Crystal	Symmetry	Case	Theory	Result
BaLa₂Te₄	Pnma	neutral tellurium monovacancy (V_Te), Wyckoff 4c, x = 0.49, y = 0.25, z = 0.22, tellurium-rich	r²SCAN+rVV10	unrelaxed defect formation energy 3.86 eV
L21 MnRh₂Sn	-	neutral rhodium monovacancy (V_Rh), μ_Rh at the Rh-rich limit	DFT-r2SCAN	unrelaxed defect formation energy 1.23 eV; variation of the total magnetic moment -2.5 μ_B